{"formula": "Ba2LaF7", "sg": "Immm", "case": "(031) surface, another cut", "xc": "DFT (r2SCAN)", "E_surf [J m⁻²]": 0.57}
{"formula": "SrCaAgAu", "sg": "Amm2, No. 38", "xc": "DFT (r2SCAN)", "λ at the reflectance dip [nm]": 660, "reflectance at the dip [%]": 55}
{"formula": "barium monosilicide", "sg": "Pnma, No. 62", "xc": "DFT (r2SCAN)", "unscreened free-carrier plasma energy ħω_p [eV]": 1.55, "smallest eigenvalue of the unscreened plasma frequency tensor [eV]": 1.13, "lowest plasmon frequency [eV]": 10.52, "percentage of solar radiation absorbed by an opaque slab [%]": 59, "light transmittance τv of a 10 nm layer [%]": 37, "bandwidth of hyperbolic dispersion [eV]": 0.00}
{"formula": "Na2AsTe2", "sg": "P212121", "xc": "r²SCAN+rVV10 shifted to the HSE06 gap", "computed absorption edge offset above Eg [eV]": 0.04, "photon energy at which the direct absorption coefficient reaches 10 μm⁻¹ [eV]": 2.12, "direct absorption coefficient at 589 nm [per μm]": 9.8, "ideal solar cell efficiency η (thickness L = 0.5 μm, direct absorption) [%]": 27.0}
{"formula": "Cu2Ni3Se8", "sg": "C2/m, No. 12", "xc": "DFT (r2SCAN)", "partial DOS of Cu 3d states at EF per eV and Cu atom": 0.23, "partial DOS of Ni 3d states at EF per eV and Ni atom": 0.45, "partial DOS of Se 4p states at EF per eV and Se atom": 0.39}
{"formula": "RbHfTiN3", "sg": "Cmcm, No. 63", "xc": "DFT (r2SCAN)", "average Rb Bader charge [e]": 0.73, "average Hf Bader charge [e]": 2.33, "average Ti Bader charge [e]": 2.03, "average N Bader charge [e]": -1.70}
{"formula": "Rb3Pu2ZrSe6", "sg": "C2/m", "xc": "r²SCAN+rVV10", "N(EF) [per eV per atom]": 0.49}
{"formula": "Na4PbSi2Te6", "sg": "C2, No. 5", "xc": "r²SCAN+rVV10 shifted to the HSE06 gap", "refractive index in the long-wavelength limit": 2.71, "electronic part of the relative permittivity (εel)": 7.36, "refractive index at 589 nm": 3.08, "birefringence Δn at long wavelengths": 0.219, "Δn at 589 nm": 0.293, "photon energy at which the direct absorption coefficient reaches 1 μm⁻¹ [eV]": 2.46}
{"formula": "V2W6Al", "sg": "C2/m, No. 12", "xc": "DFT (r2SCAN)", "ρλ figure of merit along the worst transport axis [×10⁻¹⁶ Ω m²]": 19.8}
{"formula": "HgCdTe2", "sg": "Pmn21", "case": "electrons", "xc": "HSE06+SOC", "(PF/τ)_max (300 K) [×10¹⁰ W/(m K² s)]": 0.80, "(PF/τ)_max (600 K) [×10¹⁰ W/(m K² s)]": 2.2, "(PF/τ)_max (900 K) [×10¹⁰ W/(m K² s)]": 4.2}
{"formula": "Co3PdAl4", "sg": "P4/mmm", "xc": "DFT (r2SCAN)", "shear modulus [GPa]": 104, "Young modulus [GPa]": 261, "Poisson's ratio ν": 0.25, "ρ_calc [g/cm3]": 6.68, "inverse volume compressibility [GPa]": 175, "universal anisotropy index A^U": 0.48}
{"formula": "Hf2AgIn", "sg": "P4/mmm", "xc": "PET-OMat-S (machine-learned potential)", "enthalpy of formation [eV/atom]": -0.07}
{"formula": "rhodium(III) oxide(II)", "xc": "DFT (r2SCAN)", "low-frequency dielectric constant": 16.9}
{"formula": "MgTaIr2", "sg": "I4/mmm, No. 139", "xc": "DFT (r2SCAN)", "shear modulus [GPa]": 123, "Young modulus [GPa]": 315, "Poisson's ratio ν": 0.28, "ρ_calc [g/cm3]": 15.9, "inverse volume compressibility [GPa]": 241, "universal anisotropy index A^U": 0.23}
{"formula": "cubic BP(110)/zinc-blende BeTe(110) stack", "xc": "r²SCAN+rVV10 with HSE06 band edges", "ΔEv (film relative to the substrate) [eV]": 0.22, "ΔEc (film relative to the substrate) [eV]": -0.22}
{"formula": "HfGeO4", "sg": "I41/a", "case": "(110) surface, ending in O over O and HfGe", "xc": "DFT (r2SCAN)", "E_surf [J m⁻²]": 1.67}